O1 Ru1 Zr6 (P-1, #2) by r2SCAN meta-GGA → energy above the ground-state hull 56 meV/atom, atomisation energy per atom 6.30 eV per atom, density of states at the Fermi level 0.47 per eV per atom, unenhanced Sommerfeld coefficient γ 8.88 mJ/(mol K²), calculated density 7.19 g/cm³
Sn1 Ti1 Tl1 (P21/m, #11) by PBEsol+DMFT → linear specific heat coefficient γ 5.628 mJ/(mol K²)
Nb1 Pt1 Ru1 Zn1 (I-4m2, #119) by r2SCAN meta-GGA → energy above the ground-state hull 12 meV/atom, atomisation energy per atom 5.48 eV per atom, density of states at the Fermi level 0.34 per eV per atom, unenhanced Sommerfeld coefficient γ 3.24 mJ/(mol K²), calculated density 12.64 g/cm³, formation enthalpy with spin-orbit coupling -0.499 eV per atom
Ni1 Ru2 Sc3 Sn3 (P-62m, #189) by r2SCAN meta-GGA → energy above the ground-state hull 53 meV/atom, atomisation energy per atom 4.95 eV per atom, density of states at the Fermi level 0.70 per eV per atom, unenhanced Sommerfeld coefficient γ 14.76 mJ/(mol K²), calculated density 7.65 g/cm³, formation enthalpy with spin-orbit coupling -0.600 eV per atom
Fe2 Ga9 La1 (P6/mmm, #191) by r2SCAN meta-GGA → energy above the ground-state hull 69 meV/atom, atomisation energy per atom 3.46 eV per atom, density of states at the Fermi level 0.26 per eV per atom, unenhanced Sommerfeld coefficient γ 7.3 mJ/(mol K²), calculated density 7.08 g/cm³
anti-rutile Ti2N by PBEsol+DMFT → linear specific heat coefficient γ 4.386 mJ/(mol K²)
Al3 Co4 Fe1 (P4/mmm, #123) by r2SCAN meta-GGA → energy above the ground-state hull 21 meV/atom, atomisation energy per atom 4.74 eV per atom, density of states at the Fermi level 0.23 per eV per atom, unenhanced Sommerfeld coefficient γ 4.32 mJ/(mol K²), calculated density 6.79 g/cm³
Ge1 Ti3 (Pm-3m, #221) by PBEsol+DMFT → linear specific heat coefficient γ 14.460 mJ/(mol K²)
Fe1 P1 Te4 (C2/m, #12) by PBEsol+DMFT → linear specific heat coefficient γ 14.670 mJ/(mol K²)
Hf3 Mg2 N6 Sc1 (C2/m, #12) by r2SCAN meta-GGA → energy above the ground-state hull 14 meV/atom, atomisation energy per atom 6.42 eV per atom, density of states at the Fermi level 0.11 per eV per atom, unenhanced Sommerfeld coefficient γ 3.2 mJ/(mol K²), calculated density 8.75 g/cm³, formation enthalpy with spin-orbit coupling -1.810 eV per atom
Ge1 Te8 V4 (F-43m, #216) by PBEsol+DMFT → linear specific heat coefficient γ 114.99 mJ/(mol K²)
In2 S2 Te1 (I41md, #109) by r2SCAN+rVV10 → isochoric heat capacity CV at T = 50 K 48.0 J/(mol K), isochoric heat capacity CV at T = 100 K 78.5 J/(mol K), isochoric heat capacity CV at T = 200 K 107.0 J/(mol K), isochoric heat capacity CV at T = 298 K 116.0 J/(mol K), isochoric heat capacity CV at T = 600 K 122.5 J/(mol K), isochoric heat capacity CV at T = 1000 K 124.0 J/(mol K)
Ca1 Ni1 Zn1 (C2/m, #12) by r2SCAN meta-GGA → energy above the ground-state hull 16 meV/atom, atomisation energy per atom 2.96 eV per atom, density of states at the Fermi level 0.53 per eV per atom, unenhanced Sommerfeld coefficient γ 3.78 mJ/(mol K²), calculated density 4.69 g/cm³
Au1 Ba1 Ge2 (Cmcm, #63) by r2SCAN meta-GGA → energy above the ground-state hull 9 meV/atom, atomisation energy per atom 3.89 eV per atom, density of states at the Fermi level 0.26 per eV per atom, unenhanced Sommerfeld coefficient γ 2.40 mJ/(mol K²), calculated density 7.56 g/cm³, formation enthalpy with spin-orbit coupling -0.592 eV per atom
Cu6 Ga2 N1 (Fm-3m, #225) by DFT (PBEsol) → frequency of the lowest Γ-point optical mode (negative values denote imaginary frequencies) 78.59 cm-1, mean coefficient of linear thermal expansion at T = 300 K 16.38 ppm/°C, average Grüneisen parameter at 300 K 2.155, Cp at 300 K 218.88 J/(mol K), entropy at 298.15 K 338.49 J/(mol K)
amorphous Zr0.85La0.15O1.17N0.5 by r2SCAN+rVV10 (remark: a learned potential made the glass) → phonon entropy Sph (T = 300 K) 2.42 k_B per atom, zero-point energy 65.3 meV/atom
Rh2 Ru1 Sc4 (R-3m, #166) by r2SCAN meta-GGA → energy above the ground-state hull 83 meV/atom, atomisation energy per atom 5.50 eV per atom, density of states at the Fermi level 0.56 per eV per atom, unenhanced Sommerfeld coefficient γ 9.31 mJ/(mol K²), calculated density 6.22 g/cm³
As1 Li3 (P63/mmc, #194), element: Li by r2SCAN, harmonic → edge wavenumber ratio ν_high/ν_low for the first gap in the r2SCAN lattice vibration spectrum (1 in the absence of a gap) 1, E_ZPE (r2SCAN) 50.2 meV/atom, vibrational contribution to the entropy at 298 K using the r²SCAN functional 94.8 J/(mol K), centroid of the Li-projected phonon DOS calculated with r2SCAN 316 cm-1, r²SCAN average force constant of lithium 46 N/m, square root of the one-axis MSD of lithium atoms at 0 K calculated with the r²SCAN functional 0.0964 Å
Ca2Pt3CuSi4 (P-4m2) by r2SCAN meta-GGA → energy above the ground-state hull 0.0 meV/atom, atomisation energy per atom 5.25 eV per atom, density of states at the Fermi level 0.39 per eV per atom, unenhanced Sommerfeld coefficient γ 9.1 mJ/(mol K²), calculated density 8.16 g/cm³, formation enthalpy with spin-orbit coupling -0.871 eV per atom
Cr1 Mn1 O12 V4 (P1, #1) by r2SCAN+U → vibrational contribution to the entropy at 50 K 27 J/(mol K), vibrational contribution to the entropy at 100 K 92 J/(mol K), vibrational contribution to the entropy at 200 K 232 J/(mol K), vibrational contribution to the entropy at 298 K 351 J/(mol K), vibrational contribution to the entropy at 600 K 612 J/(mol K), vibrational contribution to the entropy at 1000 K 828 J/(mol K)
As3 In5 S3 (Pmm2, #25) by r2SCAN+rVV10, harmonic → phonon ω_max (r2SCAN+vdW) 378 cm-1, vibrational entropy at 298 K (dispersion-corrected r2SCAN) 405 J/(mol K), r2SCAN+vdW most imaginary phonon frequency (negative, or 0 if there are no imaginary modes) 0 cm-1, square root of the one-axis MSD of indium atoms at 0 K calculated with the r²SCAN functional 0.0433 Å, r²SCAN average force constant of indium 144 N/m, RMS displacement of In along one axis at 298 K (r2SCAN+rVV10) 0.1248 Å
Ag2 In2 S6 Si1 (Cc, #9) by r2SCAN meta-GGA → isochoric heat capacity CV at T = 50 K 90 J/(mol K), isochoric heat capacity CV at T = 100 K 155 J/(mol K), isochoric heat capacity CV at T = 200 K 221 J/(mol K), isochoric heat capacity CV at T = 298 K 246 J/(mol K), isochoric heat capacity CV at T = 600 K 266 J/(mol K), isochoric heat capacity CV at T = 1000 K 272 J/(mol K)
L12 Ni3Cu by r2SCAN, quasi-harmonic to first order, at constant pressure, with the electrons' part, if any → r2SCAN isobaric heat capacity at 300 K 96.8 J/(mol K)
Al5 Co1 Rh4 (110) surface (P4/mmm, #123), 8.3 Å thick film by PBEsol+DMFT → linear specific heat coefficient γ 16.52 mJ/(mol K²)